{"compound": "Ga2AlZn3Hf", "space_group": "C2/c", "method": "r²SCAN", "formation energy [eV atom⁻¹]": -0.2}
{"compound": "Ga3Pd4La2Ca", "space_group": "P-4m2", "method": "r²SCAN", "formation energy [eV atom⁻¹]": -0.8}
{"compound": "In7As2P5", "space_group": "R3m", "method": "r²SCAN+D3(BJ)-ATM", "formation energy [eV atom⁻¹]": -0.4}
{"compound": "RbVF4", "space_group": "C2/c", "method": "r²SCAN+U", "formation energy [eV atom⁻¹]": -3.2}
{"compound": "Tb2LaTl3Te6", "space_group": "C2/m", "method": "r²SCAN+rVV10", "formation energy [eV atom⁻¹]": -1.3}
{"compound": "AuSrBa2", "space_group": "P4/mmm", "method": "PET-MAD-S 1.6 (machine-learned potential)", "formation energy [eV atom⁻¹]": -0.4}
{"compound": "MgCa4Se5", "space_group": "R-3m", "method": "r²SCAN-L", "remark": "doubtful: it includes the strain energy of another functional's geometry", "formation energy [eV atom⁻¹]": -2.0}
{"compound": "PbFeO4B", "space_group": "Pnma", "method": "GGA-PBEsol", "formation energy [eV atom⁻¹]": -1.7}
{"compound": "BiCsGeS4", "space_group": "P2_1/c", "method": "r²SCAN+rVV10", "formation energy [eV atom⁻¹]": -0.8}
{"compound": "BeCd4S5", "space_group": "I-4", "method": "r²SCAN", "formation energy [eV atom⁻¹]": -0.9}
{"compound": "MnIr2Ga", "space_group": "Fm-3m", "method": "rev-vdW-DF2", "formation energy [eV atom⁻¹]": -0.3}
{"compound": "Sc4BSe3", "space_group": "R-3m", "method": "r²SCAN+rVV10", "formation energy [eV atom⁻¹]": -1.5}
{"compound": "ZnRhHf2", "space_group": "P4/mmm", "method": "r²SCAN", "formation energy [eV atom⁻¹]": -0.5}
{"compound": "Ca4Cu3Ge", "space_group": "Pmm2", "method": "r²SCAN", "formation energy [eV atom⁻¹]": -0.3}
{"compound": "Ba5Si8O21", "space_group": "C2/c", "method": "r²SCAN", "formation energy [eV atom⁻¹]": -3.2}
{"compound": "In2CuPtTi2", "space_group": "P-6m2", "method": "GGA-PBEsol", "formation energy [eV atom⁻¹]": -0.4}
{"compound": "Zn3Hg2STe4", "space_group": "R3m", "method": "PET-OMAD-S+D3(BJ) (machine-learned potential)", "formation energy [eV atom⁻¹]": -0.2}
{"compound": "Sc5AgS8", "space_group": "F-43m", "method": "r²SCAN", "formation energy [eV atom⁻¹]": -1.9}
{"compound": "SnAl2Ba3Ge", "space_group": "Imm2", "method": "r²SCAN", "formation energy [eV atom⁻¹]": -0.6}
{"compound": "TlSe-type thallium indium sulfide", "space_group": "I4/mcm", "method": "r²SCAN", "formation energy [eV atom⁻¹]": -0.7}
{"compound": "YDyO3", "space_group": "Ia-3", "system": "random alloy", "method": "r²SCAN", "formation energy [eV atom⁻¹]": -3.9}
{"compound": "In3Sc4N7", "space_group": "I4/mmm", "system": "I4/mmm atomic arrangement with 19% mixed pairs", "method": "GGA-PBEsol", "formation energy [eV atom⁻¹]": -1.1}
{"compound": "HfZrCSe", "space_group": "P63mc", "method": "GGA-PBEsol", "formation energy [eV atom⁻¹]": -1.3}
{"compound": "Ir6RuV", "space_group": "Pm-3m", "method": "r²SCAN", "formation energy [eV atom⁻¹]": -0.3}